DFT results

The carbon–hafnium complex (C_{Al}–Hf_{Al}) in sapphire (aluminum oxide) was studied in DFT-HSE06, where its pair binding energy for C_{Al}^{+1} + Hf_{Al}^{+1} -> (C_{Al}–Hf_{Al})^{+2} (positive if bound) equals 0.72 eV.

orthorhombic YCuAg2 (Cmcm, #63) was studied in DFT-r2SCAN, where its atomic volume equals 19 Å^3/atom.